Simulation summary

1. cubic perovskite cesium europium trichloride: r2SCAN+rVV10 gap slope with pressure 18.8 meV/GPa, computed gap slope with log volume -0.48 eV, computed least direct gap slope with log volume -0.48 eV, log moment slope with log volume 0.01, hydrostatic bulk modulus 25.7 GPa
2. tetragonal LaBiCu2O2S2 (P4mm): DFT (r2SCAN) gap slope with pressure 62.0 meV/GPa, computed gap slope with log volume -5.37 eV, computed least direct gap slope with log volume -5.54 eV, hydrostatic bulk modulus 86.6 GPa
3. tetragonal silver monoxide: DFT (r2SCAN) gap slope with pressure -28.3 meV/GPa, computed gap slope with log volume 2.32 eV, computed least direct gap slope with log volume 0.21 eV, hydrostatic bulk modulus 81.8 GPa
4. SrPdF6 (R-3): DFT (r2SCAN) gap slope with pressure -20.0 meV/GPa, computed gap slope with log volume 0.39 eV, computed least direct gap slope with log volume 0.00 eV, hydrostatic bulk modulus 19.4 GPa
5. monoclinic lanthanum copper oxide LaCu2O4 (C2/c): DFT (r2SCAN) gap slope with pressure -6.0 meV/GPa, computed gap slope with log volume 0.91 eV, computed least direct gap slope with log volume 0.51 eV, log moment slope with log volume 0.17, hydrostatic bulk modulus 152 GPa
6. orthorhombic strontium niobium oxynitride (Ima2): DFT (r2SCAN) gap slope with pressure 10.1 meV/GPa, computed gap slope with log volume -1.69 eV, computed least direct gap slope with log volume -2.19 eV, hydrostatic bulk modulus 167 GPa
7. monoclinic C16H14K2N6O5 (C2): r2SCAN+rVV10 gap slope with pressure -120 meV/GPa, computed gap slope with log volume 1.81 eV, computed least direct gap slope with log volume 0.94 eV, hydrostatic bulk modulus 15.1 GPa
8. triclinic terbium iridium bromide Tb6IrBr10 (P-1): r2SCAN+rVV10 (remark: 4f levels left out; 4f moments left out) gap slope with pressure -51.4 meV/GPa, computed gap slope with log volume 1.11 eV, computed least direct gap slope with log volume 0.76 eV, log moment slope with log volume 0.25, hydrostatic bulk modulus 21.6 GPa
9. orthorhombic barium gold tin sulfide BaAu2SnS4 (I222): r2SCAN+rVV10 gap slope with pressure -134 meV/GPa, computed gap slope with log volume 4.57 eV, computed least direct gap slope with log volume 4.53 eV, hydrostatic bulk modulus 34.1 GPa
10. triclinic tellurium(IV) oxide (P-1): r2SCAN+rVV10 gap slope with pressure -32.3 meV/GPa, computed gap slope with log volume 1.09 eV, computed least direct gap slope with log volume 1.63 eV, hydrostatic bulk modulus 33.6 GPa [experiment: TeO2 (tetragonal, P41212): bulk modulus = 47.35 GPa (298 K, adiabatic, Hill average from single-crystal constants, ultrasonic pulse)]
11. monoclinic tungstic oxide (P2_1/c): DFT (r2SCAN) gap slope with pressure 74.4 meV/GPa, computed gap slope with log volume -2.95 eV, computed least direct gap slope with log volume -2.92 eV, hydrostatic bulk modulus 39.6 GPa
12. monoclinic Berthollet's salt: DFT (r2SCAN) gap slope with pressure -49.5 meV/GPa, computed gap slope with log volume 0.89 eV, computed least direct gap slope with log volume 0.88 eV, hydrostatic bulk modulus 18.0 GPa
13. C4H6CdO2S4 (C2/c): r2SCAN+rVV10 gap slope with pressure -56.1 meV/GPa, computed gap slope with log volume 0.94 eV, computed least direct gap slope with log volume 0.91 eV, hydrostatic bulk modulus 16.9 GPa
14. monoclinic calcium lanthanum silicide Ca3La2Si4 (P2_1/c): DFT (r2SCAN) gap slope with pressure -15.3 meV/GPa, computed gap slope with log volume 0.81 eV, computed least direct gap slope with log volume 1.11 eV, hydrostatic bulk modulus 52.7 GPa
15. Zn2TaN3 (Cmc21): DFT (r2SCAN) gap slope with pressure -10.1 meV/GPa, computed gap slope with log volume 1.59 eV, computed least direct gap slope with log volume 1.56 eV, hydrostatic bulk modulus 157 GPa
16. tetragonal magnesium beryllium sulfide MgBeS2 (P-4m2): DFT (r2SCAN) gap slope with pressure -17.5 meV/GPa, computed gap slope with log volume 1.32 eV, computed least direct gap slope with log volume 1.32 eV, hydrostatic bulk modulus 75.2 GPa
17. tetragonal CuScOTe (P4/nmm): DFT (r2SCAN) gap slope with pressure 30.4 meV/GPa, computed gap slope with log volume -2.69 eV, computed least direct gap slope with log volume -4.52 eV, hydrostatic bulk modulus 88.6 GPa
18. scheelite-type calcium molybdenum oxide (I4_1/a): DFT (r2SCAN) gap slope with pressure -8.3 meV/GPa, computed gap slope with log volume 0.69 eV, computed least direct gap slope with log volume 0.69 eV, hydrostatic bulk modulus 84.1 GPa [experiment: bulk modulus = 83 GPa]
19. MgFe2SbO6 (P1): r2SCAN+U gap slope with pressure -4.3 meV/GPa, computed gap slope with log volume 0.75 eV, computed least direct gap slope with log volume -3.58 eV, log moment slope with log volume 0.11, hydrostatic bulk modulus 173 GPa
20. Li2BeSiO4 (Pc): DFT (r2SCAN) gap slope with pressure 66.9 meV/GPa, computed gap slope with log volume -7.74 eV, computed least direct gap slope with log volume -8.15 eV, hydrostatic bulk modulus 116 GPa
21. monoclinic La4Te3S4 (C2/m): r2SCAN+rVV10 gap slope with pressure -34.0 meV/GPa, computed gap slope with log volume 1.65 eV, computed least direct gap slope with log volume 1.57 eV, hydrostatic bulk modulus 48.7 GPa
22. trigonal YFeSbO6 (P312): r2SCAN+U gap slope with pressure -2.1 meV/GPa, computed gap slope with log volume 0.30 eV, computed least direct gap slope with log volume 0.33 eV, log moment slope with log volume 0.19, hydrostatic bulk modulus 147 GPa
23. CaBi2InO6 (R3): DFT (r2SCAN) gap slope with pressure 25.3 meV/GPa, computed gap slope with log volume -2.82 eV, computed least direct gap slope with log volume -0.95 eV, log moment slope with log volume 0.14, hydrostatic bulk modulus 112 GPa
24. SrCo3(P2O7)2 (P21/c): r2SCAN+U gap slope with pressure -8.9 meV/GPa, computed gap slope with log volume 0.86 eV, computed least direct gap slope with log volume 0.90 eV, log moment slope with log volume 0.01, hydrostatic bulk modulus 96.9 GPa